DFT results

DFT (PBE) gives FeMnO2 in C2/m a net moment per formula unit of 0.00 μB.

r2SCAN+U predicts that triclinic LiGd7Cu15TaO32 in #1 (remark: the magnetic order is undecided) has a net moment per formula unit of 43.00 μB.